Computed values

When RhZr2N2 (I4/mmm) is calculated with DFT-PBEsol, the volume of the conventional unit cell (10 atoms) is 123.6 Å³.
We ran DFT-r2SCAN on ScNiAs (F-43m) and found that its volume of the conventional unit cell is 194.4 Å³, its number of formula units Z is 4 and its volume per atom is 16.20 Å³.
When InTa7O19 (P-6c2) is calculated with r2SCAN+rVV10, the volume of the conventional unit cell (Z = 2) is 659.3 Å³ and the volume per atom is 12.21 Å³.
When AuSn (P-6m2) is calculated with PET-OMat-S (machine-learned potential), the volume of the conventional unit cell (2 atoms) is 49.93 Å³.
We ran DFT-PBEsol on TiMoGe (Pmm2) and found that its volume of the conventional unit cell is 91.59 Å³ and its number of formula units Z is 2.
When Sr2HfReO6 (I4/m) is calculated with DFT-r2SCAN, the volume of the conventional unit cell is 262.8 Å³ and the number of formula units Z is 2.
When Th2CoC (Cmcm) is calculated with DFT-r2SCAN, the volume of the conventional unit cell is 316.2 Å³ and the number of atoms in the cell is 16.
We ran PET-OMat-S (machine-learned potential) on cubic potassium aluminate and found that its volume of the conventional unit cell is 525.1 Å³ and its number of atoms in the cell is 32.
We ran PET-MAD-S 1.6 (machine-learned potential) on ZrNbAlC (P-6m2) and found that its volume of the conventional unit cell (8 atoms) is 126.6 Å³.
We ran DFT-PBEsol on Ni3Cu (Pmm2) and found that its volume of the conventional unit cell is 42.45 Å³, its number of formula units Z is 1 and its volume per atom is 10.61 Å³.
We ran r2SCAN+rVV10 on Cr2VTe6 (C2/m) and found that its volume of the conventional unit cell is 468.2 Å³ and its number of atoms in the cell is 18.
We ran DFT-r2SCAN on BaSrCa2O2Se2 (P3m1) and found that its volume of the conventional unit cell is 210.3 Å³ and its number of formula units Z is 1.
We ran DFT-r2SCAN on SrPb4Se5 (Immm) and found that its volume of the conventional unit cell is 596.7 Å³, its number of formula units Z is 2 and its volume per atom is 29.83 Å³.
We ran r2SCAN+D3(BJ) on Sn3Se4S2 (P-1) and found that its volume of the conventional unit cell (9 atoms) is 227.2 Å³ and its volume per atom is 25.25 Å³.
When ordered InAs0.75Sb0.25 (Cm) is calculated with DFT-PBEsol, the volume of the conventional unit cell (16 atoms) is 476.6 Å³.
We ran DFT (LDA) on ScInGa2O6 (R3) and found that its volume of the conventional unit cell (hexagonal axes, Z = 3) is 314.6 Å³.
We ran DFT-PBEsol on SrCa2CuSi2O8 (P-3m1) and found that its volume of the conventional unit cell (14 atoms) is 166.9 Å³ and its volume per atom is 11.92 Å³.
When La3V2N6 (I4/mmm) is calculated with DFT-r2SCAN, the volume of the conventional unit cell is 304.0 Å³ and the number of atoms in the cell is 22.
When RaMgF4 (Cmcm) is calculated with r2SCAN+rVV10, the volume of the conventional unit cell is 349.7 Å³ and the number of atoms in the cell is 24.
When cubic manganese hexafluorozirconate (Fm-3m) is calculated with DFT-PBEsol, the volume of the conventional unit cell is 553.7 Å³ and the number of formula units Z is 4.
When Tl2Cd2(SO4)3 (P213) is calculated with revPBE+D3 (remark: D3 may have made this false), the volume of the conventional unit cell is 1183 Å³ and the number of formula units Z is 4.
We ran DFT-PBEsol on Sc2Ni2Ge (Immm) and found that its volume of the conventional unit cell (10 atoms) is 153.5 Å³.
When IrRhCdAl (F-43m) is calculated with PET-OMat-S (machine-learned potential), the volume of the conventional unit cell is 245.5 Å³, the number of formula units Z is 4 and the volume per atom is 15.34 Å³.
When Hf5N5O2 (C2/m) is calculated with DFT-PBE, the volume of the conventional unit cell is 283.4 Å³, the number of atoms in the cell is 24 and the volume per atom is 11.81 Å³.